First-principles data

| compound | method | remark | harmonic heat capacity at 100 K [kJ/(kg K)] | harmonic heat capacity at 150 K [kJ/(kg K)] | harmonic heat capacity at 200 K [kJ/(kg K)] | harmonic heat capacity at 250 K [kJ/(kg K)] | harmonic heat capacity at 300 K [kJ/(kg K)] | harmonic heat capacity at 400 K [kJ/(kg K)] |
|---|---|---|---|---|---|---|---|---|
| a-Ge26Se52S22 | r²SCAN+rVV10 | a learned potential made the glass | 0.230 | 0.285 | 0.315 | 0.333 | 0.344 | 0.355 |
| amorphous 89.5ZrO2–10.5Y2O3 (mol%) | r²SCAN+rVV10 | a learned potential made the glass | 0.179 | 0.281 | 0.360 | 0.417 | 0.458 | 0.509 |
| amorphous 52.6HfO2–16.4La2O3–15.1Ta2O5–15.8SrO (mol%) | r²SCAN+rVV10 | a learned potential made the glass | 0.138 | 0.197 | 0.241 | 0.274 | 0.297 | 0.327 |
| a-Zr0.58Hf0.42O1.217N0.522 | r²SCAN+rVV10 | a learned potential made the glass | 0.135 | 0.206 | 0.263 | 0.304 | 0.335 | 0.373 |